YScN₂ (space group P4/mmm) | r2SCAN meta-GGA | unit-cell volume 52.68 Å³ | number of formula units Z 1 | volume per atom 13.17 Å³
TiAlN₂ (space group Pmma) | MACE-MPA-0 (machine-learned potential) | unit-cell volume 84.51 Å³ | number of formula units Z 2
SrCaF2 (space group R-3m) | GGA-PBEsol | unit-cell volume (hexagonal axes) 270.0 Å³ | number of atoms in the cell 12
In₃GaP₄ (space group P-43m) | GGA-PBEsol | unit-cell volume 191.8 Å³ | number of formula units Z 1
cobalt (Co) (space group I-43m) | MEAM (force field) | unit-cell volume (58 atoms) 648.3 Å³
Pd₁₂PtBi₃ (space group P4/mmm) | r2SCAN meta-GGA | unit-cell volume (16 atoms) 266.6 Å³
Tl2TeBr6 (space group P4/mnc) | r2SCAN meta-GGA | unit-cell volume 610.9 Å³ | number of atoms in the cell 18
TaWMoP3 (space group P3m1) | GGA-PBE | unit-cell volume (6 atoms) 90.09 Å³
AlN (space group F-43m) | PET-OMat-S (machine-learned potential) | unit-cell volume (8 atoms) 85.30 Å³
LaScIn (space group P4/nmm) | GGA-PBEsol | unit-cell volume 172.1 Å³ | number of formula units Z 2
Ni₂Pd₄Ge₃ (space group Amm2) | GGA-PBEsol | unit-cell volume 247.7 Å³ | number of formula units Z 2
W2Ge (space group P4/nmm) | r2SCAN meta-GGA | unit-cell volume 92.64 Å³ | number of atoms in the cell 6